Computed values

compound & symmetry & method & result \\
\hline
BiAg₂GaS₄ & I4̄ & HSE12s & unit cell volume 400.8 Å³; number of atoms in the cell 16; volume per atom 25.05 Å³ \\
CsBi₂Br₇ & P1̄ & HSEsol & unit cell volume 731.8 Å³; number of formula units Z 2 \\
CH₂ClI & Pna2₁ & PET-OMat-S+D3(BJ) (machine-learned potential) & unit cell volume 772.3 Å³; number of atoms in the cell 40 \\
MgBe₂Se₃ & Cc & DFT-r2SCAN & unit cell volume (24 atoms) 478.1 Å³ \\
CoCuAl₂ & Fm3̄m & DFT-PBEsol & unit cell volume (Z = 4) 192.8 Å³ \\
La₂AsS & P4/mmm & DFT (LDA) & unit cell volume (Z = 1) 104.1 Å³ \\
Ti₃ZrRu₄ & C2/m & DFT-PBEsol & unit cell volume (32 atoms) 475.0 Å³ \\
HfGe & Pnma & DFT-r2SCAN & unit cell volume (8 atoms) 145.3 Å³ \\
CsCuGeTe₃ & P4cc & DFT-HSE06 & unit cell volume (Z = 8) 1874 Å³ \\
Sr₁₀V₆O₂₅ & P6̄ & DFT-r2SCAN & unit cell volume 653.9 Å³; number of formula units Z 1 \\
In7P4As3 & R3m & DFT (LDA) & unit cell volume (hexagonal axes, Z = 3) 1094 Å³; volume per atom 26.05 Å³ \\
LiBaSr₃Bi₃O₁₂ & R3̄m & DFT-r2SCAN & unit cell volume (hexagonal axes, Z = 3) 885.5 Å³ \\
InGaO₃ II & - & DFT (LDA) & unit cell volume 114.1 Å³; number of atoms in the cell 10 \\
Li₂PtIn & F4̄3m & DFT-r2SCAN & unit cell volume (Z = 4) 253.3 Å³ \\
Na₂TiSe₃ & Imm2 & MACE-MPA-0 (machine-learned potential) & unit cell volume 373.1 Å³; number of atoms in the cell 12 \\
NbIn2 & P4/mmm & vdW-DF-C09 & unit cell volume (3 atoms) 64.07 Å³; volume per atom 21.36 Å³ \\
Ba₂TeO₅ & C2/c & DFT-r2SCAN & unit cell volume 511.0 Å³; number of formula units Z 4 \\
LiVTe2 & P63/mmc & SCAN0 & unit cell volume 166.9 Å³; number of atoms in the cell 8 \\
W₃Re & P2/m & DFT-r2SCAN & unit cell volume (Z = 1) 62.48 Å³; volume per atom 15.62 Å³ \\
Al₄P₂NAs & Pm & DFT-PBEsol & unit cell volume (8 atoms) 144.1 Å³; volume per atom 18.01 Å³ \\
KCuTe & P6₃/mmc & PET-OMat-S+D3(BJ) (machine-learned potential) & unit cell volume 164.8 Å³; number of atoms in the cell 6 \\
Mo5W3 & P4/mmm & EAM (force field) & unit cell volume 126.6 Å³; number of atoms in the cell 8 \\
Cs₂TaCl₄I₂ & I4/mmm & DFT (LDA) & unit cell volume (Z = 2) 556.4 Å³ \\
Ti₄Zr₄CN & C2/m & PET-OMat-S (machine-learned potential) & unit cell volume 337.9 Å³; number of formula units Z 2 \\
Cd₃BeSe₄ & I4̄2m & DFT-r2SCAN & unit cell volume (16 atoms) 405.1 Å³; volume per atom 25.32 Å³ \\
spinel MnCr2S4 & Fd-3m & DFT-r2SCAN & unit cell volume (56 atoms) 1032 Å³ \\
V₂Fe₄Ni₃Pt₃ & I4/mmm & DFT-PBEsol & unit cell volume (Z = 2) 294.3 Å³ \\
Ta₆AlSiC₄ & P6̄m2 & MACE-MPA-0 (machine-learned potential) & unit cell volume 155.2 Å³; number of atoms in the cell 12 \\
TiVO₄ & Cmmm & DFT-PBEsol & unit cell volume (Z = 2) 120.5 Å³ \\
Si3GeO8 & P3m1 & DFT (LDA) & unit cell volume (12 atoms) 214.7 Å³ \\
Pd₂AlSn & P2₁/c & DFT-HSE06 & unit cell volume 276.3 Å³; number of atoms in the cell 16 \\
ScH₂F & P4/mmm & SevenNet-0 (machine-learned potential) & unit cell volume 63.23 Å³; number of formula units Z 1; volume per atom 15.81 Å³ \\